| Crystal | Symmetry | Case | Theory | Electron mobility in the photodiode [cm²/Vs] | Hole drift mobility in the photodiode [cm²/Vs] |
|---|---|---|---|---|---|
| Al32O47 | P2, #3 | wavelength: 193, thickness: 2000, diameter: 50, bias: 3, gap: HSE06, bands: semilocal | AMSET (on r2SCAN's bands) | 52.4 | 39.7 |
| ZnMgGe2As4 | I-4, #82 | wavelength: 670, thickness: 2500, diameter: 30, bias: 5, gap: HSE06, bands: semilocal | AMSET (on r2SCAN's bands) | 5074.0 | 427.9 |